Computed values

We ran LDA on CuCdInS3 (space group Cm) and found that its cell volume V (Z = 2) is 259.4 Å³.